D022 Al₃Ti (space group I4/mmm) by DFT-HSE06 → calculated band gap 0.00 eV [measured: Al3Ti (phase not stated): band gap 0 eV (metallic, no gap)]
O₁₅S₂Sb₆ (space group Ccc2) by DFT-r2SCAN → hole effective mass along [001] 11 m_e, m*_h,b 21 m_e, hole effective mass along the a axis 30 m_e